Calculated properties

| Formula | Symmetry | Functional | Remark | Result |
|---|---|---|---|---|
| SrMgZnIn2 | I-4m2 | MACE-MPA-0 (machine-learned potential) | - | unit cell volume (10 atoms) 267.5 Å³ |
| rhombohedral ZrTi₂NbMoN₅ | #160 | DFT-r2SCAN | - | volume of the unit cell (hexagonal axes, Z = 3) 312.6 Å³ |
| Yb2CdS4 | Fd-3m | DFT-PBEsol | - | volume of the conventional unit cell 1336 Å³; number of atoms in the cell 56 |
| PbMg3SeTe3 | Pmm2 | DFT-PBEsol | doubtful: two programs disagree under PBEsol | cell volume V (Z = 1) 276.0 Å³; volume per atom 34.50 Å³ |
| trigonal LaZr₃Al₈ | #156 | DFT-r2SCAN | - | volume of the unit cell 226.3 Å³; number of atoms in the cell 12 |
| tetragonal CuAlGeTe₄ | #82 | r²SCANh | - | unit cell volume (14 atoms) 415.0 Å³ |
| rock-salt ZnS | Fm-3m | DFT-PBEsol | - | cell volume 126.7 Å³; number of atoms in the cell 8 |
| tetragonal Mg₃Ir₂Ag | #123 | BEEF-vdW | - | unit-cell volume (6 atoms) 98.60 Å³; volume per atom 16.43 Å³ |
| ilmenite NiTiO3 | R-3 | DFT-r2SCAN | not the ground state | unit cell volume (hexagonal axes, Z = 6) 300.1 Å³ |
| tetragonal FeTi₂Ga₂ | #127 | DFT-PBEsol | - | cell volume 145.9 Å³; number of atoms in the cell 10 |
| La2CdAl3 | R-3m | DFT-r2SCAN | - | conventional cell volume (hexagonal axes, Z = 3) 418.0 Å³; volume per atom 23.22 Å³ |
| wurtzite GaN | - | MACE-MPA-0 (machine-learned potential) | - | volume of the conventional unit cell (4 atoms) 46.70 Å³ |
| La2ZrS5 | Pnma | r²SCAN+D3 | - | conventional cell volume (Z = 4) 697.3 Å³ |
| rhombohedral MgZn₂Be₃As₃H₃ | #146 | PET-OMat-S (machine-learned potential) | - | cell volume (hexagonal axes) 476.8 Å³; number of formula units Z 3; volume per atom 13.25 Å³ |
| monoclinic ZrSi₃O₈ | #12 | MACE-MPA-0 (machine-learned potential) | - | cell volume (Z = 2) 219.5 Å³ |
| tetragonal LaPt₃Ga₄ | #123 | DFT (LDA) | - | volume of the unit cell (8 atoms) 145.6 Å³ |
| tetragonal Ti₂CuAl₅ | #123 | PET-OMAD-S (machine-learned potential) | - | volume of the conventional unit cell 122.6 Å³; number of atoms in the cell 8; volume per atom 15.32 Å³ |
| FePO4·2H2O | P21/c | r²SCAN+U | - | unit cell volume (48 atoms) 455.0 Å³ |
| hexagonal TiPo | #194 | optB88-vdW | - | cell volume V (4 atoms) 94.83 Å³ |
| VAu | P4/mmm | DFT-PBEsol | - | volume of the unit cell (2 atoms) 29.86 Å³ |
| CaPb5 | P4/mmm | DFT-r2SCAN | - | unit cell volume (12 atoms) 363.6 Å³ |
| orthorhombic Rb₂LiBi | #63 | DFT-r2SCAN | - | unit cell volume 664.9 Å³; number of formula units Z 4; volume per atom 41.56 Å³ |
| tetragonal TaO₂ | #88 | DFT-r2SCAN | - | cell volume V (48 atoms) 559.7 Å³ |
| Sc4IrPt3 | Pmmm | DFT-r2SCAN | - | volume of the unit cell 139.4 Å³; number of atoms in the cell 8; volume per atom 17.43 Å³ |